{"compound": "trigonal MgZn7O8", "space_group": "P3m1, trigonal", "system": "+1.5% biaxial strain in the (0001) plane", "method": "HSE06", "calculated band gap Eg [eV]": 2.82}
{"compound": "tetragonal AuNpN", "space_group": "P4/nmm, tetragonal", "method": "r2SCAN", "ΔEf [eV atom⁻¹]": -1.14}
{"compound": "monoclinic Ba6Ca2RuIr3O18", "space_group": "Cm, monoclinic", "method": "r2SCAN", "ΔEf [eV atom⁻¹]": -2.24}
{"compound": "trigonal LiInMo3O8", "space_group": "P3m1, trigonal", "system": "Li(In) defect", "method": "r2SCAN with HSE06 band edges", "remark": "further charges may be stable", "E(-2/-1) - E_VBM [eV]": 1.00, "E_CBM - E(-2/-1) [eV]": 1.68}
{"compound": "orthorhombic Nb8Sn3AuC4", "space_group": "Imm2, orthorhombic", "system": "at 3 GPa", "method": "HSE06", "volume per atom [Å³/atom]": 15.2}
{"compound": "tetragonal Cu7Ag2", "space_group": "I4/mmm, tetragonal", "method": "r2SCAN", "absorption cross section per unit volume of a small sphere in water from 400 to 700 nm [μm²/μm³]": 29, "absorption cross section per unit volume of a small sphere in water from 700 to 1350 nm [μm²/μm³]": 1.1}
{"compound": "tetragonal Pt4Cu3Si", "space_group": "I4/mmm, tetragonal", "method": "r2SCAN", "Re(ε) at 633 nm": -3.6, "imaginary part of the dielectric constant at a wavelength of 633 nm": 22}
{"compound": "V11Pt", "space_group": "Immm", "system": "(001) surface, 18.7 Å film", "method": "HSE06", "calculated band gap Eg [eV]": 0.00}